Simulation summary

Cu2PdSe3 in C2/m; DFT (r2SCAN); CIE 1976 lightness: 75; a* (CIELAB colour): 5; CIE 1976 b* coordinate: 9; CIELAB chroma C*: 10